First-principles data

| Formula | Space group | Method | Result |
|---|---|---|---|
| CrNbO₄ | P-1 | HSEsol | unit cell volume (18 atoms) 187.0 Å³; volume per atom 10.39 Å³ |
| Ru₃Ir | Pmm2 | DFT (LDA) | unit cell volume 53.20 Å³; number of atoms in the cell 4 |
| Sc₆TaTe₇I₇ | P-3 | r2SCAN+D4 | unit cell volume (42 atoms) 1406 Å³ |
| AgSnBi | F-43m | OFR2 | unit cell volume 319.1 Å³; number of atoms in the cell 12; volume per atom 26.59 Å³ |
| rutile GeO₂ | - | DFT (r2SCAN) | unit cell volume 56.07 Å³; number of formula units Z 2 |
| MgCuF₃ | P2/m | DFT-PBE | unit cell volume (Z = 1) 66.89 Å³ |
| LaYRu2Pb2Si2 | P-1 | DFT-PBEsol | unit cell volume 339.0 Å³; number of atoms in the cell 16 |
| Fe2TiO5 | Cmcm | DFT (r2SCAN) | unit cell volume 362.2 Å³; number of formula units Z 4; volume per atom 11.32 Å³ |
| InGaTe₂ | P-3m1 | rVV10 | unit cell volume 275.2 Å³; number of formula units Z 2; volume per atom 34.40 Å³ |
| Y₄Au₃Cd | P4/mmm | vdW-DF2 | unit cell volume 201.0 Å³; number of atoms in the cell 8 |
| Hf₂Ti₂NbN₅ | Cm | MACE-MPA-0 (machine-learned potential) | unit cell volume 215.8 Å³; number of atoms in the cell 20 |
| YRh(BO₃)₂ | P-3 | DFT (r2SCAN) | unit cell volume (10 atoms) 117.1 Å³ |
| Rh2CrAl | Fm-3m | DFT (r2SCAN) | unit cell volume 216.8 Å³; number of formula units Z 4 |
| SrLaPt₂Sb₂ | P6₃/mmc | DFT (r2SCAN) | unit cell volume 317.6 Å³; number of atoms in the cell 12 |
| Sr₂BiIrO₆ | R-3 | DFT (r2SCAN) | unit cell volume (hexagonal axes, Z = 3) 429.0 Å³ |
| RbTlF4 | P4/mbm | PET-MAD-S 1.6 (machine-learned potential) | unit cell volume (Z = 2) 228.2 Å³ |
| YNb₃O₆ | Cm | DFT (r2SCAN) | unit cell volume 263.4 Å³; number of formula units Z 2 |
| Ba2CaS3 | Immm | hybrid DFT (HSE06) | unit cell volume 355.6 Å³; number of atoms in the cell 12; volume per atom 29.64 Å³ |
| MgIn₂SiN₄ | I-42m | DFT (r2SCAN) | unit cell volume 207.1 Å³; number of formula units Z 2 |
| In5AlP5As | P3m1 | GFN1-xTB (tight binding) | unit cell volume (Z = 1) 309.7 Å³; volume per atom 25.81 Å³ |
| Li₄OBr₂ | Fmmm | DFT-PBEsol | unit cell volume (Z = 4) 410.1 Å³; volume per atom 14.65 Å³ |
| zinc-blende ZnSe | - | optB88-vdW | unit cell volume (8 atoms) 190.6 Å³ |
| corundum-type Ti₂O₃ | - | r2SCAN+U | unit cell volume (hexagonal axes) 325.2 Å³; number of atoms in the cell 30; volume per atom 10.84 Å³ |
| AuNi2Sn2 | Pmma | DFT (LDA) | unit cell volume (10 atoms) 160.3 Å³ |
| ordered Sc₀.₂₅In₀.₅Al₀.₂₅N | C2/m | DFT (LDA) | unit cell volume (16 atoms) 176.3 Å³; volume per atom 11.02 Å³ |
| CsLiZrCl6 | P-31c | r2SCAN+rVV10 | unit cell volume (18 atoms) 567.4 Å³ |
| YNiSiN | P4/nmm | DFT-PBEsol | unit cell volume (8 atoms) 106.4 Å³ |
| ordered Ba₂.₅Sr₀.₅Ga₂ | C2/m | DFT (r2SCAN) | unit cell volume 864.2 Å³; number of atoms in the cell 20 |
| Mg3Co2Cu | Cmmm | r2SCAN+rVV10 | unit cell volume 164.6 Å³; number of formula units Z 2 |
| Pb₂RuTaO₆ | P4/mmm | SevenNet-0 (machine-learned potential) | unit cell volume (10 atoms) 133.5 Å³ |
| In₃B₂AsSb₄ | R3m | DFT (r2SCAN) | unit cell volume (hexagonal axes, 30 atoms) 804.2 Å³; volume per atom 26.81 Å³ |
| orthorhombic tridymite (SiO₂) | C222₁ | DFT-PBE | unit cell volume (Z = 8) 377.1 Å³ |